DFT results

Crystal  Space group  Case  Functional  Result
Lu2NiZn  Amm2, #38  -  SevenNet-l3i5 (machine-learned potential)  min. optical phonon freq. at Γ (imag. as negative) 61.57 cm⁻¹
MgZn3S2Te2  C2, #5  uniaxial strain ε = +1.6% along [100]  PET-OMat-S (machine-learned potential)  min. optical phonon freq. at Γ (imag. as negative) 66.55 cm⁻¹
RbInSbH  P3m1  on the lattice of RbGaSbH  PBEsol  min. optical phonon freq. at Γ (imag. as negative) 78.02 cm⁻¹
SrCaSi  P42/mmc, #131  -  SevenNet-0 (machine-learned potential)  min. optical phonon freq. at Γ (imag. as negative) 57.67 cm⁻¹
Y6Co4NiPd  I4/mmm, #139  -  PET-OMat-S (machine-learned potential)  min. optical phonon freq. at Γ (imag. as negative) 64.77 cm⁻¹
Cd4Mg2Se3STe2  C2, #5  -  PBEsol  min. optical phonon freq. at Γ (imag. as negative) 37.77 cm⁻¹
Cu4Zn3  Immm  -  PBEsol  min. optical phonon freq. at Γ (imag. as negative) 70.88 cm⁻¹
In4SbPBi2  I-4, #82  -  r2SCAN  min. optical phonon freq. at Γ (imag. as negative) 32.86 cm⁻¹
Li2MgHgF6  R3, #146  uniaxial strain ε = +2% along [0001]  r2SCAN  min. optical phonon freq. at Γ (imag. as negative) 100.2 cm⁻¹; mean high-frequency relative permittivity 2.381; long-wavelength index of refraction (isotropic average) 1.543; birefringence n∥ − n⊥ relative to the optic axis -0.013
Bi2S2BrI  Pmm2, #25  -  HSE06+D3  min. optical phonon freq. at Γ (imag. as negative) -35.99 cm⁻¹
MgHg2ZnTe4  R3m, #160  -  PET-MAD-S 1.6 (machine-learned potential)  min. optical phonon freq. at Γ (imag. as negative) -31.48 cm⁻¹
ScRh2NiB  P4/mmm, #123  -  PBEsol  min. optical phonon freq. at Γ (imag. as negative) 109.6 cm⁻¹
Co4CdIn3  P4/mmm  -  HSE06  min. optical phonon freq. at Γ (imag. as negative) 78.03 cm⁻¹
AuCd-type NbPt  -  uniaxial strain ε = +1.6% along [001]  SevenNet-0 (machine-learned potential)  min. optical phonon freq. at Γ (imag. as negative) 61.10 cm⁻¹
TaV3C4  Pm-3m, #221  -  PBEsol  min. optical phonon freq. at Γ (imag. as negative) 192.1 cm⁻¹
AlGaSe2  Cm, #8  at the lattice parameters of AlGaTe2  r2SCAN+D3(BJ)  min. optical phonon freq. at Γ (imag. as negative) 50.91 cm⁻¹